Simulation summary

Task: estimate the GGA-PBEsol result for CuGaSn (F-43m).
Answer: E_form -0.1 eV/atom

Task: estimate the r2SCAN+rVV10 result for orthorhombic ScYSb2 (Pmmn).
Answer: average QTAIM atomic volume of Y 16.5 Å3, average QTAIM atomic volume of Sc 12.5 Å3 and average QTAIM atomic volume of Sb 40.2 Å3

Task: estimate the r²SCAN result for cubic MoTi3 (Fm-3m).
Answer: imaginary part of the dielectric constant due to interband transitions at 3 eV 16 and imaginary part of the dielectric constant due to interband transitions at 5 eV 9.3

Task: estimate the r2SCAN+rVV10 result for triclinic C9H12CuN2O7 (P-1).
Answer: C 2p orbital occupancy per atom 2.4, VBM-referenced center of mass of the occupied C 2p partial DOS -5.57 eV, O 2p orbital occupancy per atom 4.8 and VBM-referenced center of mass of the occupied O 2p partial DOS -3.84 eV

Q: What does r²SCAN give for orthorhombic Ga3PdMg2 (Pmm2)?
A: The PDOS(E_F) of palladium 4d orbitals per eV per atom of Pd is 0.19, the PDOS(E_F) of gallium 4s orbitals per eV per atom of Ga is 0.060 and the PDOS(E_F) of gallium 4p orbitals per eV per atom of Ga is 0.37.

Task: estimate the r2SCAN+rVV10 result for monoclinic PuLi3Cl7 (Cm).
Answer: E_above_hull 59 meV per atom, crystal binding energy relative to isolated atoms 3.69 eV/atom, volumetric mass density 3.23 g/cm3 and SOC-corrected formation energy -2.084 eV/atom

Q: What does r2SCAN+D3(BJ)-ATM give for Mg3HfZrTiN6 (C2)?
A: The ⟨ε_∞⟩ is 8.313 and the directionally averaged long-wavelength refractive index is 2.883.

Q: What does r²SCAN give for the (110) surface plane of orthorhombic Pd3Cs2S4 (Fmmm) (10.8 Å film)?
A: The surface energy γ is 0.8 J/m2.

Task: estimate the optB88-vdW result for tetragonal Sn4PbSeTe4 (I4mm).
Answer: average volume per atom 34 Å³/atom

Q: What does r²SCAN give for La3AgIn2 (P4/mmm)?
A: The d_NN(La–Ag) is 3.32 Å and the d_NN(La–In) is 3.41 Å.

Q: What does r²SCAN give for the (100) surface plane of monoclinic Ti3Zn2O8 (C2/m) (terminated by Zn over 4 O)?
A: The surface energy γ is 0.5 J/m2.

Task: estimate the optB86b-vdW result for orthorhombic HfAu2BaSe4 (I222).
Answer: calculated smallest valence-to-conduction band gap at the same k-point 1.625 eV

Q: What does r2SCAN+rVV10 give for Sn2ICl3 (C2/m)?
A: The E_above_hull is 61 meV per atom, the crystal binding energy relative to isolated atoms is 3.05 eV/atom, the volumetric mass density is 3.93 g/cm3 and the SOC-corrected formation energy is -0.980 eV/atom.

Task: estimate the r²SCAN result for wurtzite-derived BeCN2.
Answer: reflectivity at 58.4 nm (TDDFT) 31.2 %, reflectivity at 30.4 nm (TDDFT) 3.05 %, TDDFT absorption depth at 58.4 nm 4.7 nm and TDDFT absorption depth at 30.4 nm 17.5 nm

Task: estimate the HSE result for the (001) surface plane of monoclinic ZrSrO3 (C2/c) (5.5 Å film).
Answer: calculated smallest valence-to-conduction band gap at the same k-point 4.806 eV

Task: estimate the HSEsol result for the (11-20) surface of ScTlGeCl6 (P312) (10.0 Å film).
Answer: calculated band gap E_g 4.3 eV

Q: What does r2SCAN+rVV10 shifted to the HSE06 gap give for tetragonal Ag2LiNaI4 (I-4)?
A: The refractive index for 589 nm light polarised normal to the c axis is 1.98 and the refractive index n_c at 589 nm is 1.99.

Task: estimate the GGA-PBEsol result for orthorhombic Cd2LaCaSi2 (Imm2) (remark: doubtful: the cell and its end members may not have kept one structure).
Answer: ΔH_mix relative to LaCdSi (P63/mmc) and CaCdSi (P63/mmc) 16.50 meV per atom

Q: What does r2SCAN+rVV10 give for rhombohedral TcCu2Cl6 (R-3)?
A: The E_form is -0.9 eV/atom.

Q: What does GGA-PBEsol give for trigonal SnAl2Fe3 (P-3m1)?
A: The lowest optical phonon frequency at Γ (imaginary shown as negative) is 158.5 cm⁻¹.

Q: What does r²SCAN give for BaPd(PO4)2 (R-3) (at 600 K)?
A: The frequency ω at which the normalized cumulative κ_L reaches 50% is 59 cm⁻¹ and the frequency ω at which the normalized cumulative κ_L reaches 90% is 269 cm⁻¹.

Task: estimate the r2SCAN with HSE06 band edges result for a P_Si center in orthorhombic HgCu2SiSe4 (Pmn2_1) (in the growth that favours it most).
Answer: E_form (E_F at midgap) 1.07 eV

Task: estimate the r²SCAN result for orthorhombic SnIn5La2 (Pbam).
Answer: In 5p orbital occupancy per atom 1.8, barycentre of the filled part of the In 5p band referenced to the Fermi energy -2.62 eV, Sn 5s orbital occupancy per atom 1.4, barycentre of the filled part of the Sn 5s band referenced to the Fermi energy -7.02 eV, Sn 5p orbital occupancy per atom 2.4 and barycentre of the filled part of the Sn 5p band referenced to the Fermi energy -2.35 eV

Task: estimate the r2SCAN+rVV10 result for SrPd2(100) [Fd-3m] on a CaHBr(001) [P4/nmm] substrate.
Answer: minimum interfacial distance 2.77 Å and interface dipole Δ 0.49 eV